Computed values

[HSE06] amorphous HfO2, W on Hf's site (remark: this method missed its lab check; a learned potential made the glass; only 3 of 6 sites gave a value): spread (1σ) across sites of the vertical defect level above Ev for charge 0 to -1 = 0.32 eV